Simulation summary

* InAl4P5 (I-4): r2SCAN+rVV10 magnetic moment 0.00 μB per formula unit
* Bi3TeS2 (P-3m1, no. 164): r2SCAN+rVV10 magnetic moment 0.00 μB per formula unit
* PtAu2ZrO5 (platinum gold zirconium oxide) (Pm, no. 6): DFT-r2SCAN magnetic moment 0.08 μB per formula unit
* Zr4PTe5 (C2/m): DFT-r2SCAN magnetic moment 0.00 μB per formula unit